Calculated properties

With DFT (PBEsol), we obtain for intermetallic MnPd3Zn4 (P4/mmm, No. 123) (remark: other calculations of this phase find no net moment) a magnetic moment per formula unit of 2.78 μB.

With r²SCAN+U, we obtain for the ytterbium cobalt ruthenium oxide Yb2CoRuO6 (P-1, No. 2) a magnetic moment per formula unit of 1.0 μB.

Calculations on intermetallic NiRuGa2 (Fm-3m, No. 225) with DFT (PBE) yield a magnetic moment of 0.00 μB/formula unit.

With DFT (r2SCAN), we obtain for the scandium chromium titanium oxide Sc2Cr2TiO8 (C2/m, No. 12) a net moment per formula unit of 0.00 μB.

With DFT (PBEsol), we obtain for the manganese nickel germanide MnNiGe (Cmcm, No. 63) (remark: another spin order may be lower) a net magnetic moment of 2.6 μB per formula unit.

With DFT (r2SCAN), we obtain for intermetallic Sr3Ni4Zn4 (I-43m, No. 217) a magnetic moment of 0.00 μB/formula unit.

With DFT (r2SCAN), we obtain for Zn2Ge2AsP3 (C2, No. 5) a net magnetic moment per formula unit of 0.00 μB.

With r²SCAN+rVV10, we obtain for La2AuP2O (C2/m) a total spin moment of 0.00 μB/formula unit.

Calculations on the gallium selenide Ga2Se5 (C2, No. 5) with DFT (r2SCAN) yield a total spin moment of 0.00 μB/formula unit.

Calculations on intermetallic Mn4Ir3Ga (Pmmm, No. 47) with DFT (r2SCAN) yield a total spin moment per formula unit of 0.43 μB.

With DFT (r2SCAN), we obtain for the tantalum palladium antimonide Ta6PdSb (Pm-3, No. 200) a total magnetic moment per formula unit of 0.00 μB.

Calculations on monoclinic thallium gallium selenide with DFT (r2SCAN) yield a magnetic moment of 0.00 μB per formula unit.

Calculations on Nb12O29 (C2/m) with hybrid DFT (HSE06) (remark: the magnetic order is undecided) yield a net magnetic moment per formula unit of 1.67 μB.

With DFT (r2SCAN), we obtain for Ba3SiO4 (I4/mcm, No. 140) a net magnetic moment of 0.00 μB per formula unit.

With hybrid DFT (HSE06), we obtain for Co2Pt2Cu (Imm2) (remark: another spin order may be lower) a net moment of 4.53 μB/formula unit.

With r²SCAN+rVV10, we obtain for the thorium nickel arsenide Th3Ni3As4 (I-43d, No. 220) a magnetic moment per formula unit of 0.00 μB.